Na5AuO4 in C2/m by r²SCAN => vibrational contribution to the entropy at 50 K 16 J/(mol K), vibrational contribution to the entropy at 100 K 62 J/(mol K), vibrational contribution to the entropy at 200 K 158 J/(mol K), vibrational contribution to the entropy at 298 K 236 J/(mol K), vibrational contribution to the entropy at 600 K 395 J/(mol K), vibrational contribution to the entropy at 1000 K 519 J/(mol K)
DyAgTe2 in P-421m, #113 by r2SCAN+rVV10 => vibrational contribution to the entropy at 50 K 40.0 J/(mol K), vibrational contribution to the entropy at 100 K 90.4 J/(mol K), vibrational contribution to the entropy at 200 K 153.2 J/(mol K), vibrational contribution to the entropy at 298 K 192.0 J/(mol K), vibrational contribution to the entropy at 600 K 261.2 J/(mol K), vibrational contribution to the entropy at 1000 K 312.0 J/(mol K)
CoTeSe2 in P21/m, #11 by r2SCAN+rVV10 => vibrational contribution to the entropy at 50 K 24.8 J/(mol K), vibrational contribution to the entropy at 100 K 60.0 J/(mol K), vibrational contribution to the entropy at 200 K 115.2 J/(mol K), vibrational contribution to the entropy at 298 K 152.0 J/(mol K), vibrational contribution to the entropy at 600 K 220.0 J/(mol K), vibrational contribution to the entropy at 1000 K 270.4 J/(mol K)
SrY2Se4 in Cmcm, #63 by r2SCAN+rVV10 => vibrational contribution to the entropy at 50 K 36.4 J/(mol K), vibrational contribution to the entropy at 100 K 105.7 J/(mol K), vibrational contribution to the entropy at 200 K 207.2 J/(mol K), vibrational contribution to the entropy at 298 K 273.0 J/(mol K), vibrational contribution to the entropy at 600 K 392.7 J/(mol K), vibrational contribution to the entropy at 1000 K 481.6 J/(mol K)
L10 MnIr in P4/mmm by r²SCAN => vibrational contribution to the entropy at 50 K 4.4 J/(mol K), vibrational contribution to the entropy at 100 K 18.4 J/(mol K), vibrational contribution to the entropy at 200 K 44.2 J/(mol K), vibrational contribution to the entropy at 298 K 62.2 J/(mol K), vibrational contribution to the entropy at 600 K 95.8 J/(mol K), vibrational contribution to the entropy at 1000 K 121.0 J/(mol K)
SrS4O13 in C2/c, #15 by r²SCAN => vibrational contribution to the entropy at 50 K 40 J/(mol K), vibrational contribution to the entropy at 100 K 113 J/(mol K), vibrational contribution to the entropy at 200 K 239 J/(mol K), vibrational contribution to the entropy at 298 K 342 J/(mol K), vibrational contribution to the entropy at 600 K 576 J/(mol K), vibrational contribution to the entropy at 1000 K 781 J/(mol K)
TiSnS3 in Pnma, #62 by r2SCAN+rVV10 => vibrational contribution to the entropy at 50 K 22.0 J/(mol K), vibrational contribution to the entropy at 100 K 55.5 J/(mol K), vibrational contribution to the entropy at 200 K 115.5 J/(mol K), vibrational contribution to the entropy at 298 K 159.0 J/(mol K), vibrational contribution to the entropy at 600 K 242.0 J/(mol K), vibrational contribution to the entropy at 1000 K 305.0 J/(mol K)
CrO(PO4) in Pnma by r2SCAN+U => vibrational contribution to the entropy at 50 K 7.7 J/(mol K), vibrational contribution to the entropy at 100 K 27.3 J/(mol K), vibrational contribution to the entropy at 200 K 70.7 J/(mol K), vibrational contribution to the entropy at 298 K 109.9 J/(mol K), vibrational contribution to the entropy at 600 K 202.3 J/(mol K), vibrational contribution to the entropy at 1000 K 283.5 J/(mol K)
olivine CoPO4 by r2SCAN+U => vibrational contribution to the entropy at 50 K 3.6 J/(mol K), vibrational contribution to the entropy at 100 K 19.2 J/(mol K), vibrational contribution to the entropy at 200 K 57.6 J/(mol K), vibrational contribution to the entropy at 298 K 91.8 J/(mol K), vibrational contribution to the entropy at 600 K 172.8 J/(mol K), vibrational contribution to the entropy at 1000 K 243.0 J/(mol K)
γ-Li2BeSiO4 by r²SCAN => vibrational contribution to the entropy at 50 K 1.6 J/(mol K), vibrational contribution to the entropy at 100 K 12.8 J/(mol K), vibrational contribution to the entropy at 200 K 50.4 J/(mol K), vibrational contribution to the entropy at 298 K 91.2 J/(mol K), vibrational contribution to the entropy at 600 K 196.0 J/(mol K), vibrational contribution to the entropy at 1000 K 288.8 J/(mol K)
9R-CsNiF3 by r2SCAN+U => vibrational contribution to the entropy at 50 K 17.0 J/(mol K), vibrational contribution to the entropy at 100 K 48.5 J/(mol K), vibrational contribution to the entropy at 200 K 105.5 J/(mol K), vibrational contribution to the entropy at 298 K 147.5 J/(mol K), vibrational contribution to the entropy at 600 K 229.5 J/(mol K), vibrational contribution to the entropy at 1000 K 292.0 J/(mol K)
LaWN3 in R3c by r²SCAN => vibrational contribution to the entropy at 50 K 9.5 J/(mol K), vibrational contribution to the entropy at 100 K 32.5 J/(mol K), vibrational contribution to the entropy at 200 K 75.5 J/(mol K), vibrational contribution to the entropy at 298 K 110.5 J/(mol K), vibrational contribution to the entropy at 600 K 185.0 J/(mol K), vibrational contribution to the entropy at 1000 K 245.5 J/(mol K)
Ba2AuScO6 in Fm-3m by r²SCAN => vibrational contribution to the entropy at 50 K 16 J/(mol K), vibrational contribution to the entropy at 100 K 62 J/(mol K), vibrational contribution to the entropy at 200 K 157 J/(mol K), vibrational contribution to the entropy at 298 K 232 J/(mol K), vibrational contribution to the entropy at 600 K 387 J/(mol K), vibrational contribution to the entropy at 1000 K 510 J/(mol K)
BaNd2PtO5 in P4/mbm, #127 by r²SCAN => vibrational contribution to the entropy at 50 K 24.3 J/(mol K), vibrational contribution to the entropy at 100 K 77.4 J/(mol K), vibrational contribution to the entropy at 200 K 171.9 J/(mol K), vibrational contribution to the entropy at 298 K 242.1 J/(mol K), vibrational contribution to the entropy at 600 K 384.3 J/(mol K), vibrational contribution to the entropy at 1000 K 495.9 J/(mol K)
La2FeSbO7 in Imma, #74 by r2SCAN+U => vibrational contribution to the entropy at 50 K 16 J/(mol K), vibrational contribution to the entropy at 100 K 58 J/(mol K), vibrational contribution to the entropy at 200 K 152 J/(mol K), vibrational contribution to the entropy at 298 K 232 J/(mol K), vibrational contribution to the entropy at 600 K 400 J/(mol K), vibrational contribution to the entropy at 1000 K 536 J/(mol K)
Ag2CdGeS4 in Pmn21 by r²SCAN => vibrational contribution to the entropy at 50 K 58.4 J/(mol K), vibrational contribution to the entropy at 100 K 124.0 J/(mol K), vibrational contribution to the entropy at 200 K 224.8 J/(mol K), vibrational contribution to the entropy at 298 K 295.2 J/(mol K), vibrational contribution to the entropy at 600 K 428.0 J/(mol K), vibrational contribution to the entropy at 1000 K 528.8 J/(mol K)
LaHICl in P63mc, #186 by r2SCAN+rVV10 => vibrational contribution to the entropy at 50 K 18.8 J/(mol K), vibrational contribution to the entropy at 100 K 50.0 J/(mol K), vibrational contribution to the entropy at 200 K 94.8 J/(mol K), vibrational contribution to the entropy at 298 K 124.4 J/(mol K), vibrational contribution to the entropy at 600 K 184.0 J/(mol K), vibrational contribution to the entropy at 1000 K 232.0 J/(mol K)
MgSeO3·2H2O in P21/c, #14 by r²SCAN => vibrational contribution to the entropy at 50 K 9 J/(mol K), vibrational contribution to the entropy at 100 K 37 J/(mol K), vibrational contribution to the entropy at 200 K 101 J/(mol K), vibrational contribution to the entropy at 298 K 156 J/(mol K), vibrational contribution to the entropy at 600 K 285 J/(mol K), vibrational contribution to the entropy at 1000 K 397 J/(mol K)
Ca3Al2(SeO3)6 in R-3c by r²SCAN => vibrational contribution to the entropy at 50 K 35 J/(mol K), vibrational contribution to the entropy at 100 K 139 J/(mol K), vibrational contribution to the entropy at 200 K 362 J/(mol K), vibrational contribution to the entropy at 298 K 554 J/(mol K), vibrational contribution to the entropy at 600 K 977 J/(mol K), vibrational contribution to the entropy at 1000 K 1328 J/(mol K)
TiRuP in P-62m, #189 by r²SCAN => vibrational contribution to the entropy at 50 K 5.1 J/(mol K), vibrational contribution to the entropy at 100 K 21.0 J/(mol K), vibrational contribution to the entropy at 200 K 53.7 J/(mol K), vibrational contribution to the entropy at 298 K 78.9 J/(mol K), vibrational contribution to the entropy at 600 K 127.8 J/(mol K), vibrational contribution to the entropy at 1000 K 165.3 J/(mol K)
full-Heusler Co2MnSn by r²SCAN => vibrational contribution to the entropy at 50 K 6.0 J/(mol K), vibrational contribution to the entropy at 100 K 29.6 J/(mol K), vibrational contribution to the entropy at 200 K 78.8 J/(mol K), vibrational contribution to the entropy at 298 K 114.0 J/(mol K), vibrational contribution to the entropy at 600 K 180.8 J/(mol K), vibrational contribution to the entropy at 1000 K 231.2 J/(mol K)
K2HgO2 in I4/mmm by r²SCAN => vibrational contribution to the entropy at 50 K 25.5 J/(mol K), vibrational contribution to the entropy at 100 K 66.0 J/(mol K), vibrational contribution to the entropy at 200 K 128.0 J/(mol K), vibrational contribution to the entropy at 298 K 170.5 J/(mol K), vibrational contribution to the entropy at 600 K 252.0 J/(mol K), vibrational contribution to the entropy at 1000 K 314.5 J/(mol K)
In2S3 in Cmc21 by r2SCAN+rVV10 => vibrational contribution to the entropy at 50 K 22.0 J/(mol K), vibrational contribution to the entropy at 100 K 58.0 J/(mol K), vibrational contribution to the entropy at 200 K 119.0 J/(mol K), vibrational contribution to the entropy at 298 K 162.5 J/(mol K), vibrational contribution to the entropy at 600 K 245.5 J/(mol K), vibrational contribution to the entropy at 1000 K 308.5 J/(mol K); vs expt.: In2S3 (I41/amd): standard entropy 164 J/(mol K) (298 K)
NiCo4VS8 in R3m by r²SCAN => vibrational contribution to the entropy at 50 K 11 J/(mol K), vibrational contribution to the entropy at 100 K 62 J/(mol K), vibrational contribution to the entropy at 200 K 193 J/(mol K), vibrational contribution to the entropy at 298 K 304 J/(mol K), vibrational contribution to the entropy at 600 K 528 J/(mol K), vibrational contribution to the entropy at 1000 K 701 J/(mol K)